## Ru2Pt [I4/mmm, no. 139]
r²SCAN results
average volume per atom: 14.1 Å³ per atom

## TaCoRuCu [Pmmm]
r²SCAN results
compression modulus: 227 GPa

## La2ScPd4Ga3 [P-4m2, no. 115]
r²SCAN results
average QTAIM charge of La: 1.54 e
average QTAIM charge of Sc: 1.47 e
average QTAIM charge of Pd: -1.09 e
average QTAIM charge of Ga: -0.06 e

## Cu1.25Ag0.75CdSiS4 [Pmn21, no. 31], disordered solid solution
r²SCAN results
⟨dNN(Ag–S)⟩: 2.52 Å
⟨dNN(Cu–S)⟩: 2.32 Å

## Sr2MgCu3Sn4 [P-4m2, no. 115]
r²SCAN results
average Bader volume of Sr: 19.9 Å³
average Bader volume of Mg: 7.2 Å³
average Bader volume of Cu: 19.6 Å³
average Bader volume of Sn: 31.8 Å³

## tetragonal ZnP2(001)/tetragonal AlInP2(001) [zincblende (100)] stack
r2SCAN+rVV10 results
ideal work of separation (W_sep): 0.568 J/m²
shortest interatomic distance across the interface: 2.46 Å
interface dipole: 0.0340 eV

## Ba2LaAg5Se6 [C2/m]
r2SCAN + spin-orbit coupling results
S (undoped, highest-σ direction, 900 K): -300 μV K⁻¹
zero-doping Seebeck coefficient at 900 K in the second most conductive principal direction: -568 μV K⁻¹
intrinsic thermopower along the third most conductive direction at 900 K: 224 μV K⁻¹

## Na4U3NpN8 [R-3m, no. 166]
r²SCAN results
number of 5f electrons per neptunium atom in filled states: 3.8
mean energy of the filled neptunium 5f states measured from the valence band edge: -1.13 eV
number of 2p electrons per nitrogen atom in filled states: 3.8
mean energy of the filled nitrogen 2p states measured from the valence band edge: -3.07 eV